Simulation summary

r2SCAN+rVV10 run on Hg2PCl [Pmma] finished: average Bader volume of Hg = 26.4 Å³, average Bader volume of P = 23.7 Å³, average Bader volume of Cl = 29.9 Å³
r2SCAN+rVV10 run on HI3O8 [#14] finished: average Bader volume of H = 1.5 Å³, average Bader volume of I = 14.9 Å³, average Bader volume of O = 14.2 Å³
DFT-r2SCAN run on Zn2PdLa3 [#123] finished: average Bader volume of La = 24.5 Å³, average Bader volume of Pd = 28.3 Å³, average Bader volume of Zn = 26.7 Å³
r2SCAN+U run on Zn2CrF6 [P21/c] finished: average Bader volume of Zn = 8.9 Å³, average Bader volume of Cr = 10.6 Å³, average Bader volume of F = 14.1 Å³
DFT-r2SCAN run on Ir4Ca3Si4 [#71] finished: average Bader volume of Ca = 12.9 Å³, average Bader volume of Ir = 26.6 Å³, average Bader volume of Si = 14.6 Å³
DFT-r2SCAN run on Ga3LaCaS7 [#4] finished: average Bader volume of Ca = 14.9 Å³, average Bader volume of La = 21.9 Å³, average Bader volume of Ga = 12.5 Å³, average Bader volume of S = 30.4 Å³
DFT-r2SCAN run on CaBi3O13P3 [#11] finished: average Bader volume of Ca = 13.1 Å³, average Bader volume of Bi = 19.0 Å³, average Bader volume of P = 2.9 Å³, average Bader volume of O = 16.3 Å³
r2SCAN+rVV10 run on Pu3K3SbSe8 [#166] finished: average Bader volume of K = 22.0 Å³, average Bader volume of Pu = 21.2 Å³, average Bader volume of Sb = 22.1 Å³, average Bader volume of Se = 38.4 Å³
DFT-r2SCAN run on In2Rh3Sc [#65] finished: average Bader volume of Sc = 9.8 Å³, average Bader volume of Rh = 19.2 Å³, average Bader volume of In = 15.4 Å³
DFT-r2SCAN run on MoTaTi [#12] finished: average Bader volume of Ti = 11.0 Å³, average Bader volume of Ta = 19.0 Å³, average Bader volume of Mo = 20.2 Å³
DFT-r2SCAN run on PdRu2La4 [#43] finished: average Bader volume of La = 24.0 Å³, average Bader volume of Ru = 29.9 Å³, average Bader volume of Pd = 29.7 Å³
DFT-r2SCAN run on Ga2ZnCa3 [#123] finished: average Bader volume of Ca = 15.0 Å³, average Bader volume of Zn = 32.7 Å³, average Bader volume of Ga = 34.1 Å³
DFT-r2SCAN run on V5RbS8 [#8] finished: average Bader volume of Rb = 24.3 Å³, average Bader volume of V = 9.6 Å³, average Bader volume of S = 23.5 Å³
DFT-r2SCAN run on Ga6InCa2 [#164] finished: average Bader volume of Ca = 14.9 Å³, average Bader volume of In = 25.1 Å³, average Bader volume of Ga = 21.9 Å³
DFT-r2SCAN run on ZnAu2La [#62] finished: average Bader volume of La = 21.7 Å³, average Bader volume of Au = 24.7 Å³, average Bader volume of Zn = 14.0 Å³
DFT-r2SCAN run on Ba2BiTeO6 [Fm-3m] finished: average Bader volume of Ba = 24.4 Å³, average Bader volume of Bi = 16.4 Å³, average Bader volume of Te = 10.7 Å³, average Bader volume of O = 14.6 Å³